Computed values

When NaScF4 (hexagonal) is measured, the refractive index is 1.431 (at 589 nm, in the basal plane). r²SCAN shifted to the HSE06 gap gives NaScF4 (P31) a refractive index at 589 nm (across c) of 1.48 and a refractive index at 589 nm (along c) of 1.46.
MS-PBEl predicts that the B_C defect (site 3 of 4) in Hf2TiC3 (P-3m1, no. 164) (1 of 24 replaced) has a density of states within about 0.4 eV of the Fermi level of 0.156 states/eV per atom.
r2SCAN predicts that Zn7InCrSn3ON11 (Pmn21) has an energy of formation of -0.2 eV per atom.
r2SCAN gives CrPt8 (I4/mmm, no. 139) a site moments (Cr) of 2.92 μB.
r2SCAN gives BaNiCuSb2 (I-4m2, no. 119) an interband ε2 (3 eV) of 9.6 and an interband ε2 (5 eV) of 8.2.
r2SCAN gives Sr7Al3N2 (Cmmm) a states at the Fermi level per eV per atom of its element (Sr 4d) of 0.37, a states at the Fermi level per eV per atom of its element (Al 3p) of 0.89 and a states at the Fermi level per eV per atom of its element (N 2p) of 0.094.
HISS gives Ba2AgAuSb2 (Pc) (+1% uniaxial strain along [100]) a volume of 32 Å³ per atom.
r2SCAN predicts that Ce3Ga4Cl (I4/mcm, no. 140) has an interband ε2 (0.5 eV) of 42, an interband ε2 (0.75 eV) of 28, an interband ε2 (1 eV) of 24, an interband ε2 (1.25 eV) of 26, an interband ε2 (1.5 eV) of 23 and an interband ε2 (2 eV) of 19.